Computed values

Compound; Symmetry; System; Theory; Remark; Result
Zn₃Au₃Y; No. 148; -; r2SCAN meta-GGA; -; average volume per atom 18 Å^3/atom
Sn₂Ba₃GeF₁₈; No. 155; -; HSE06 hybrid DFT; -; "threshold energy for strong absorption (10 per micrometer) 8.680 eV; optical reflectivity at a wavelength of 589 nm 2.876 %; index of refraction n for 589 nm light 1.409; 589 nm extinction coefficient 0.000; index of refraction n for 193 nm light 1.490; 193 nm extinction coefficient 0.000"
Al4SnO7; Pmn21; Cl on O's site, site 4b at 0.15 0.2 0.66; r2SCAN with HSE06 band edges; further charges may be stable; "number of unpaired electrons (q = +1) 0.00; number of unpaired electrons (q = 0) 1"
TiCoAs; Pnma; -; r2SCAN meta-GGA; -; "Co quadrupolar coupling constant CQ (absolute value) 12.6 MHz; highest-frequency Co NQR line 2.66 MHz; electric field gradient Vzz at As 3.32 ×10²¹ V/m²; EFG asymmetry parameter η at the As site 0.23; As quadrupolar coupling constant CQ (absolute value) 25.0 MHz; highest-frequency As NQR line 12.6 MHz"
Sn₅SrSe₆; No. 12; -; r2SCAN+rVV10; -; "formation energy relative to the convex hull 57 meV/atom; cohesive energy 3.70 eV atom⁻¹; density 5.78 g cm⁻³; formation energy with SOC -0.730 eV atom⁻¹"
OsFrF₆; No. 148; neutral Liᵢ defect, 24-atom cell, μi = μi(pure element); AM05; doubtful: it includes the strain energy of another functional's geometry; ΔEf -2.6 eV
MnRbAsO; No. 26; -; r2SCAN meta-GGA; -; "conduction-band effective mass along c 0.21 mₑ; electron effective mass along a 2.1 mₑ; electron effective mass along b 3.7 mₑ"
LiF(100)/AgCl(100) junction; -; -; r2SCAN+rVV10 with HSE06 band edges; -; "VBO (LiF − AgCl) -3.79 eV; CBO (LiF − AgCl) 5.70 eV"
RhEu₃B₄; No. 71; -; PBE+U; -; average volume per atom 19 Å^3/atom
CoCu₂O₃; No. 59; -; r2SCAN+U shifted to the HSE06 gap; -; "long-wavelength refractive index 2.50; electronic contribution to the dielectric constant 6.27; index of refraction n for 589 nm light 2.73; birefringence in the long-wavelength limit 0.802; birefringence at 589 nm 1.103; Abbe number Vd 7.8"
BiGa; No. 12; -; r2SCAN+rVV10; -; "unscreened Drude plasma energy 8.93 eV; lowest of the three principal unscreened plasma energies 6.11 eV; lowest plasmon energy ħω_pl 13.91 eV; plasmonic figure of merit −ε′/ε″ at 633 nm 1.5; total solar absorptance of an opaque surface 17 %; visible light transmittance of a 10 nm film 16 %"
Sc₂S₂.₆₅Se₀.₃₅; No. 70; randomly mixed alloy; r2SCAN meta-GGA; -; average volume per atom 22 Å^3/atom